DFT-r2SCAN run on LiGd2N2 in P4/nmm, tetragonal finished: elastic shear modulus = 57 GPa, tensile modulus = 138 GPa
r2SCAN+rVV10 run on Hf2N2Te in I4/mmm finished: formation enthalpy = -1.59 eV/atom
DFT-r2SCAN run on D022 TaAl3 in I4/mmm finished: lowest optical phonon frequency at Γ (imaginary shown as negative) = 164.7 1/cm
r2SCAN+rVV10 run on SrCuScTe3 in Cmcm, orthorhombic finished: V/N = 27.5 Å³/atom